Simulation summary

compound  symmetry  theory  result
C6H8CoO4  P2/c, No. 13  r2SCAN+rVV10  ⟨q_Bader⟩(Co) 1.39 e; ⟨q_Bader⟩(H) 0.03 e; ⟨q_Bader⟩(C) 0.56 e
Ni2Sr  C2/m, No. 12  DFT-r2SCAN  ⟨q_Bader⟩(Sr) 1.26 e; ⟨q_Bader⟩(Ni) -0.63 e
AlGeY  Cmcm, No. 63  DFT-r2SCAN  ⟨q_Bader⟩(Y) 1.56 e; ⟨q_Bader⟩(Al) 0.55 e; ⟨q_Bader⟩(Ge) -2.11 e
IrLu3  Pnma, No. 62  DFT-r2SCAN  ⟨q_Bader⟩(Lu) 1.04 e; ⟨q_Bader⟩(Ir) -3.11 e
CuRu3Y4  P4/mmm, No. 123  DFT-r2SCAN  ⟨q_Bader⟩(Y) 1.51 e; ⟨q_Bader⟩(Ru) -1.67 e; ⟨q_Bader⟩(Cu) -1.01 e
GdMg3  Fm-3m, No. 225  DFT-r2SCAN  ⟨q_Bader⟩(Gd) 0.46 e; ⟨q_Bader⟩(Mg) -0.15 e
Fe3NiAs8  P2/m  DFT-r2SCAN  ⟨q_Bader⟩(Fe) 0.35 e; ⟨q_Bader⟩(Ni) 0.13 e; ⟨q_Bader⟩(As) -0.15 e
Sr2Ca8Mg  P4/mmm  DFT-r2SCAN  ⟨q_Bader⟩(Sr) 0.91 e; ⟨q_Bader⟩(Ca) 0.12 e; ⟨q_Bader⟩(Mg) -2.77 e